Computed values

1. GeTe (#62): optB88-vdW (remark: doubtful: it includes the strain energy of another functional's geometry) total energy with respect to the R3m structure 16.78 meV per atom